Sn$_3$CuSr$_2$ in Fmmm
functional: r2SCAN meta-GGA
number of electrons in occupied 3d states per Cu atom: 9.8
barycentre of the filled part of the Cu 3d band referenced to the Fermi energy: -3.08 eV
number of electrons in occupied 5s states per Sn atom: 1.5
barycentre of the filled part of the Sn 5s band referenced to the Fermi energy: -7.63 eV
number of electrons in occupied 5p states per Sn atom: 3.4
barycentre of the filled part of the Sn 5p band referenced to the Fermi energy: -2.34 eV